We ran r2SCAN+U, at the ground state's structure on La1 O3 Y1 (Ibca) and found that its estimated E$_{C}$ − E_5d(Ce³⁺) is 0.43 eV.